## Sr2AgAuO4 in C2/m, -0.5% isotropic strain within the (100) plane
DFT (PBEsol) results
softest optical mode frequency at q = 0 (negative if unstable): 57.81 1/cm

## ZnB2O4 in C2/c
DFT (r2SCAN) results
softest optical mode frequency at q = 0 (negative if unstable): 131.4 1/cm

## Y2CoPt in P4/mmm
hybrid DFT (HSE06) results
softest optical mode frequency at q = 0 (negative if unstable): 93.34 1/cm

## CaMgAsI in R-3m, using the CaMgSbI cell parameters
HSE06+D3 results
softest optical mode frequency at q = 0 (negative if unstable): 35.34 1/cm